DFT results

r2SCAN run on PtFe intermetallic in R3̄m, No. 166 finished: cell volume (hexagonal axes, Z = 3) = 83.97 Å³, volume per atom = 13.99 Å³
r2SCAN run on indium aluminum oxide In₃AlO₆ in R3̄, No. 148 finished: volume of the conventional unit cell (hexagonal axes) = 709.2 Å³, number of formula units Z = 6